[r²SCAN] Na₃IO₄ [#31]: electron density-of-states effective mass = 2.7 m_0, effective DOS N_c (T = 300 K) = 1.1e+20 per cm³, energy separation to the next conduction band = 0.00 eV, m_h = 6.2 m_0, m*_DOS,h = 10 m_0, effective DOS N_v (T = 300 K) = 8.3e+20 per cm³
[r²SCAN+U] Tl₂Ni₂O₅ [#123]: total magnetic moment per atom = 0.00 μB per atom